DFT results

crystal & symmetry & method & rms displacement along one axis at 0 K (Ba) [Å] & rms displacement along one axis at 0 K (Rh) [Å] & rms displacement along one axis at 0 K (O) [Å] \\
\hline
RhBa₂O₄ & I4₁/acd & DFT-r2SCAN & 0.036 & 0.030 & 0.064 \\